Simulation summary

Compound & Space group & Case & Method & Remark & Result \\
\hline
PbP7 & P2_1/c & - & r2SCAN + SOC & The undoped crystal's own electrons and holes change the coefficient by 10 μV/K or more up to 10¹⁸ per cm³ at 900 K, and the second set's often at heavier doping and lower temperature too. Those values hang on the gap, and on giving electrons and holes the same relaxation time. r2SCAN usually makes a gap too narrow. HSE06 gives these bands a gap of 1.21 eV & thermopower S (undoped, T = 600 K) 321 μV/K; thermopower S (undoped, T = 900 K) 280 μV/K \\
C6H10Cl6O2 & P2_1/c & - & r2SCAN+rVV10 & - & E_above_hull 272 meV per atom; cohesive energy per atom 3.81 eV per atom; volumetric mass density 1.78 g/cm3 \\
BaZnPF & P4/nmm & electrons & HSE06 + SOC & - & thermopower at 600 K for a doping level of 1e+18 cm⁻³ -466 μV/K; thermopower at 600 K for a doping level of 1e+19 cm⁻³ -272 μV/K; thermopower at 600 K for a doping level of 1e+20 cm⁻³ -98 μV/K \\
HfPdGe & P21/m & - & DFT (r2SCAN) & - & DOS at the Fermi level (SOC included) 0.22 per eV per atom \\
NiRuS4 & P2_1/c & - & DFT (r2SCAN) & - & electron DOS effective mass 3.0 m₀; effective density of states in the conduction band at 300 K 1.3e+20 cm⁻³; energy of the next same-spin conduction band above the lowest conduction band 0.04 eV; hole mass 0.72 m₀; m_h* (DOS) 0.67 m₀; effective density of states in the valence band at 300 K 1.4e+19 cm⁻³ \\
C5H5ClN2 & P2_1/c & - & r2SCAN+rVV10 & - & electron DOS effective mass 4.3 m₀; effective density of states in the conduction band at 300 K 2.2e+20 cm⁻³; CB1–CB2 separation 0.00 eV; hole mass 3.3 m₀; m_h* (DOS) 3.8 m₀; effective density of states in the valence band at 300 K 1.9e+20 cm⁻³ \\
Ca2ZnOsO6 & P2_1/c & osmium-189 Mössbauer spectra & DFT (r2SCAN) & - & osmium isomer shift δ_IS (rel. to Ir-189 source) -0.91 mm/s \\
C9H10N4S2 & P-1 & oxygen on the nitrogen site, site 2i at 0.39 0.29 0.87, in equilibrium with the phases into which the crystal would decompose & r2SCAN+rVV10 with HSE06 band edges & further charges may be stable & defect formation energy E^f for a mid-gap Fermi level 2.89 eV \\
NaNpN2 & C2/m & - & r2SCAN shifted to the HSE06 gap & - & direct optical absorption onset E_onset at 1 μm⁻¹ 2.95 eV; calculated absorption threshold measured from the band-gap energy 0.06 eV; direct optical absorption onset E_onset at 10 μm⁻¹ 2.99 eV; α_direct at λ = 589 nm 0.00 per μm; ideal solar cell efficiency for a 0.5 μm thick absorber with direct absorption only 5.1 % \\
Na2SrGeI6 & R3 & - & r2SCAN+rVV10 & - & E_f -1.2 eV per atom \\
Nb2Ni (100) & P4_2/mnm & - & DFT (r2SCAN) & - & workfunction 4.4 eV \\
Sr2Pt3Sn4Ge & P-4m2 & - & DFT (r2SCAN) & - & DOS(E_F) 0.37 per eV per atom \\
Cs2ZnTe2 & Ibam & - & r2SCAN+rVV10 & - & avg. Bader charge (Cs) 0.76 e; avg. Bader charge (Zn) 0.56 e; avg. Bader charge (Te) -1.04 e \\
CaFe2O(BO3)2 & R32 & - & r2SCAN+U & - & effective mass of electrons in the (001) plane 34 m₀ \\
NaNi2IO6 & R3 & - & r2SCAN+U & - & effective mass of holes in the a–b plane 12 m₀; hole eff. mass (c direction) 27 m₀ \\
Sc3RuCoGa4 & P-6 & -2.4% biaxial strain in the (0001) plane & WC & - & density of states within about 0.2 eV of the Fermi energy 0.604 states/eV per atom \\